DFT results

Crystal	Space group	System	Functional	Result	experiment
alpha-quartz SiO2	-	-	r²SCAN	computed bandgap energy 6.59 eV	band gap = 9.0 eV (quartz, approximate)
CsSb2S4	P-1	-	HSE06+SOC	intrinsic thermopower at 900 K with a scattering rate proportional to the density of states -785 uV/K	-
Y4BBr6	No. 15	-	r2SCAN+rVV10	electronic density of states at the Fermi level N(EF) 0.30 per eV per atom	-
MnFe3Al4	P4/mmm	(104) surface	r²SCAN	r²SCAN adsorption energy of H -0.551 eV; CO adsorption energy (r2SCAN) -1.70 eV; r2SCAN adsorption energy of H relative to that of CO 1.15 eV	-
SnCo3La2	No. 166	-	r²SCAN	spontaneous magnetization 0.37 T; electron spin polarisation at εF -8 %	-
TiNi2Al3	P4/mmm	-	r²SCAN	bulk modulus K 150 GPa	-
Mo2V5Ti	No. 139	-	r²SCAN	Ti 3d partial density of states at the Fermi level per eV per Ti atom 0.74; V 3d partial density of states at the Fermi level per eV per V atom 1.18; Mo 4d partial density of states at the Fermi level per eV per Mo atom 0.50	-
Mg4RbPAs2	No. 123	-	LDA	bulk modulus K 33 GPa	-
Co2MgNaF8	No. 65	-	r2SCAN+U shifted to the HSE06 gap	computed onset–gap separation (E_onset − E_gap) 0.04 eV; photon energy at which the direct absorption coefficient reaches 10 μm⁻¹ 0.61 eV; direct contribution to the absorption coefficient at 589 nm 0.064 per μm	-
K2Rh3S4	Fmmm	-	r²SCAN	average Bader charge of K 0.83 e; average Bader charge of Rh 0.30 e; average Bader charge of S -0.64 e	-
VCuO3	No. 8	-	r²SCAN	C11 43.2 GPa; C12 16.4 GPa; C13 1.2 GPa; C22 125 GPa; C23 8.9 GPa; C33 16.9 GPa	-
Sn2SrRb2S4	No. 12	-	r2SCAN+rVV10	electron density-of-states effective mass 0.88 m₀; effective DOS Nc (T = 300 K) 2.1e+19 per cm³; ΔE to next CB 0.82 eV; mh 0.67 m₀; DOS effective mass m*_DOS (holes) 3.3 m₀; valence-band effective DOS at 300 K 1.5e+20 per cm³	-